According to DFT (r2SCAN), LaY2Pt [Cmcm] has a DOS at the Fermi level (SOC included) of 0.90 per eV per atom and a cohesive energy with SOC of 4.98 eV atom⁻¹.

At the r2SCAN+rVV10 level, Hf2AsS2 [R-3m] shows a DOS at the Fermi level (SOC included) of 0.32 per eV per atom.

At the DFT (r2SCAN) level, Pt2Cu3 [R-3m] shows a DOS at the Fermi level (SOC included) of 0.37 per eV per atom and a cohesive energy with SOC of 4.53 eV atom⁻¹.

According to DFT (r2SCAN), Hf4CS5 [C2/m] has a DOS at the Fermi level (SOC included) of 0.30 per eV per atom and a cohesive energy with SOC of 6.27 eV atom⁻¹.

At the DFT (r2SCAN) level, RhIr4 [I4/m] shows a DOS at the Fermi level (SOC included) of 0.97 per eV per atom and a cohesive energy with SOC of 6.19 eV atom⁻¹.

According to r2SCAN+rVV10, Tl2PbS3 [Immm] has a DOS at the Fermi level (SOC included) of 0.39 per eV per atom.

According to DFT (r2SCAN), ZrNiAuAl [P63mc] has a DOS at the Fermi level (SOC included) of 0.49 per eV per atom.

According to DFT (r2SCAN), ZnCrSnS4 [Imma] has a DOS at the Fermi level (SOC included) of 0.39 per eV per atom.

According to DFT (r2SCAN), Ag2AuGe [C2/c] has a DOS at the Fermi level (SOC included) of 0.30 per eV per atom.

At the DFT (r2SCAN) level, CrCoPt6 [P4/mmm] shows a DOS at the Fermi level (SOC included) of 1.18 per eV per atom and a cohesive energy with SOC of 5.09 eV atom⁻¹.

According to r2SCAN+U, Tl2NiPtO6 [C2/m] has a DOS at the Fermi level (SOC included) of 0.02 per eV per atom.

According to DFT (r2SCAN), Mg2ZrPt3 [P4/mmm] has a DOS at the Fermi level (SOC included) of 0.37 per eV per atom and a cohesive energy with SOC of 5.00 eV atom⁻¹.